{"compound": "Ga16As15N", "space_group": "I-43m", "method": "r²SCAN", "volume of the conventional unit cell [Å³]": 1398, "number of formula units Z": 2, "volume per atom [Å³]": 21.84}